strontium scandium vanadium oxide (Sr4ScV3O12) in Im-3m by r²SCAN => calculated energy band gap 0.00 eV
Fm-3m Al(111) on P6322 BaAl2O4(10-10), fit 2 by r2SCAN+rVV10 => shortest nearest-neighbor distance across the interface 1.88 Å, interface dipole potential 0.669 eV
Ruddlesden–Popper Sr4Ru3O10 in Cmce, neutral O vacancy (V_O), 8f (0, 0.2, 0.3), under oxygen-rich growth conditions by r²SCAN => defect formation enthalpy ΔH_f 3.85 eV
Ge0.28Te0.48Se0.24 glass by r2SCAN+rVV10 (remark: a learned potential made the glass) => harmonic c_V at 500 K 0.244 J g⁻¹ K⁻¹, harmonic c_V at 600 K 0.245 J g⁻¹ K⁻¹